DFT-r2SCAN predicts that Sr$_3$MgIrO$_6$ (R$\bar{3}$c) has a net spin moment of 0.1 μB/atom.
DFT-r2SCAN predicts that tarbuttite (Zn$_2$(PO$_4$)(OH)) has a hole Fröhlich coupling constant of 6.9 and a Fröhlich coupling constant α$_e$ of 2.3.